Task: estimate the MACE-MPA-0 (machine-learned potential) result for LaRu4P12 in Im-3.
Answer: conventional cell volume (34 atoms) 533.3 Å³ and volume per atom 15.69 Å³

Task: estimate the HISS result for ordered Ge6.5Si0.5C in Cm, No. 8.
Answer: conventional cell volume 612.2 Å³ and number of atoms in the cell 32

Q: What does r²SCAN give for As2 Cd2 F13 Rb3 in C2/m, No. 12?
A: The conventional cell volume (Z = 2) is 674.4 Å³.

Q: What does r²SCAN give for H2 Ir1 Mg1 in P4/mmm, No. 123?
A: The conventional cell volume is 37.36 Å³, the number of formula units Z is 1 and the volume per atom is 9.340 Å³.

Q: What does LDA give for FeB-type TiSi in Pnma?
A: The conventional cell volume (8 atoms) is 113.2 Å³.

Q: What does mBEEF give for AgInSe2O8 in C2/m?
A: The conventional cell volume is 374.5 Å³ and the number of formula units Z is 2.

Task: estimate the r²SCAN result for Sr2Ir2Ge in C2/c.
Answer: conventional cell volume 458.2 Å³, number of formula units Z 4 and volume per atom 22.91 Å³

Task: estimate the PBE result for Ge1 Pt2 Si1 in Pmn2_1, No. 31.
Answer: conventional cell volume 128.5 Å³ and number of formula units Z 2